1. Mg2Pt2Zn3 [C2/m]: r²SCAN abs. cross section per particle volume (small sphere in water, 400–700 nm) 25 μm²/μm³, abs. cross section per particle volume (small sphere in water, 700–1350 nm) 2.7 μm²/μm³
2. La2Ni3AlGe4 [P-4m2]: r²SCAN abs. cross section per particle volume (small sphere in water, 400–700 nm) 14 μm²/μm³, abs. cross section per particle volume (small sphere in water, 700–1350 nm) 7.2 μm²/μm³
3. Sc3Mg2Zr2 [Cmmm]: r²SCAN abs. cross section per particle volume (small sphere in water, 400–700 nm) 16 μm²/μm³, abs. cross section per particle volume (small sphere in water, 700–1350 nm) 5.0 μm²/μm³
4. BaPtIn [P213]: r²SCAN abs. cross section per particle volume (small sphere in water, 400–700 nm) 20 μm²/μm³, abs. cross section per particle volume (small sphere in water, 700–1350 nm) 9.3 μm²/μm³
5. Zr5Si3S [P63/mcm]: r²SCAN abs. cross section per particle volume (small sphere in water, 400–700 nm) 13 μm²/μm³, abs. cross section per particle volume (small sphere in water, 700–1350 nm) 5.4 μm²/μm³
6. Hf3TiFe4 [P4/mmm]: r²SCAN abs. cross section per particle volume (small sphere in water, 400–700 nm) 8.8 μm²/μm³, abs. cross section per particle volume (small sphere in water, 700–1350 nm) 4.3 μm²/μm³
7. ScAu5 [C2/m]: r²SCAN abs. cross section per particle volume (small sphere in water, 400–700 nm) 17 μm²/μm³, abs. cross section per particle volume (small sphere in water, 700–1350 nm) 5.3 μm²/μm³
8. ZrMoCr4 [F-43m]: r²SCAN abs. cross section per particle volume (small sphere in water, 400–700 nm) 8.1 μm²/μm³, abs. cross section per particle volume (small sphere in water, 700–1350 nm) 2.5 μm²/μm³
9. Mg2NiIn2 [I41/amd]: r²SCAN abs. cross section per particle volume (small sphere in water, 400–700 nm) 15 μm²/μm³, abs. cross section per particle volume (small sphere in water, 700–1350 nm) 3.7 μm²/μm³
10. Mg2In [Immm]: r²SCAN abs. cross section per particle volume (small sphere in water, 400–700 nm) 5.1 μm²/μm³, abs. cross section per particle volume (small sphere in water, 700–1350 nm) 2.2 μm²/μm³
11. Ta2BSb [P63/mmc]: r²SCAN abs. cross section per particle volume (small sphere in water, 400–700 nm) 13 μm²/μm³, abs. cross section per particle volume (small sphere in water, 700–1350 nm) 4.1 μm²/μm³
12. ZrPTe [Immm]: r²SCAN abs. cross section per particle volume (small sphere in water, 400–700 nm) 9.0 μm²/μm³, abs. cross section per particle volume (small sphere in water, 700–1350 nm) 4.2 μm²/μm³
13. BaMg3Ga2 [Immm]: r²SCAN abs. cross section per particle volume (small sphere in water, 400–700 nm) 11 μm²/μm³, abs. cross section per particle volume (small sphere in water, 700–1350 nm) 3.8 μm²/μm³
14. anti-cotunnite Mg2Sn: r²SCAN abs. cross section per particle volume (small sphere in water, 400–700 nm) 6.7 μm²/μm³, abs. cross section per particle volume (small sphere in water, 700–1350 nm) 2.1 μm²/μm³
15. MgAg6Zn5 [Immm]: r²SCAN abs. cross section per particle volume (small sphere in water, 400–700 nm) 21 μm²/μm³, abs. cross section per particle volume (small sphere in water, 700–1350 nm) 0.66 μm²/μm³
16. La6CoIr2Pt [R3]: r²SCAN abs. cross section per particle volume (small sphere in water, 400–700 nm) 16 μm²/μm³, abs. cross section per particle volume (small sphere in water, 700–1350 nm) 5.7 μm²/μm³